MgCdZn2Te4 (space group I-4), temperature: 300
functional: r²SCAN+rVV10
lattice contribution to the c-axis thermal conductivity at 300 K from Boltzmann transport theory at the r2SCAN level: 6.46 W/(m K)

SrPd3Bi2 (space group C2/m)
functional: r²SCAN+rVV10
density: 10.19 g/cm3
energy above the convex hull of competing phases: 3 meV atom⁻¹
cohesive energy (E_coh): 3.93 eV atom⁻¹
electronic density of states at the Fermi level N(EF): 0.44 per eV per atom

CdBeSe2 (space group Pna21)
functional: GW (G0W0@r²SCAN)
calculated energy band gap: 3.24 eV

1L-MgBr2/1L-MoS2
functional: HSE06 with r²SCAN's spin-orbit shift
calculated Eg(bottom layer): 2.07 eV
calculated Eg(top layer): 5.90 eV

Ti5Sb3 (space group P63/mcm), 121Sb Mössbauer spectrum
functional: r²SCAN
Sb isomer shift relative to InSb: 2.15 mm/s
antimony nuclear quadrupole coupling e²Qq: -3.75 mm/s
EFG tensor eigenvalue Vzz for Sb: 8.56 ×10²¹ V/m²
electric field gradient asymmetry η at the antimony nucleus: 0.68

Zn3Sn (space group P-1)
functional: r²SCAN
interband ε2 at 3 eV: 19
interband ε2 at 5 eV: 3.2

Pd4Cu3Ga2 (space group P-3m1)
functional: r²SCAN
G: 53.2 GPa
tensile modulus: 144 GPa
Poisson's coefficient ν: 0.36
density: 10.3 g/cm3
bulk modulus of elasticity: 171 GPa
elastic anisotropy (universal index): 2.8

PrPd2As2 (space group I4/mmm)
functional: r²SCAN
C11: 173 GPa
C12: 66.1 GPa
C13: 99.6 GPa
C33: 158 GPa
C44: 50.1 GPa
C66: 31.2 GPa